Computed values

hybrid DFT (HSE06) gives orthorhombic calcium zirconate a calculated band gap of 5.6 eV.